According to r2SCAN, CsK3H4 (space group I4/mmm) (+2.4% biaxial strain in the (001) plane) has a static dielectric constant of 14.

At the r2SCAN and r2SCAN+rVV10 level, LaRhTe (space group F-43m) shows a static dielectric constant of 22.

At the r2SCAN level, Zn<sub>4</sub>Ti<sub>3</sub>Ge<sub>3</sub>O<sub>16</sub> (space group P1) shows a static dielectric constant of 19.

At the r2SCAN level, LaBiO<sub>4</sub> (space group C2/c) shows a static dielectric constant of 17.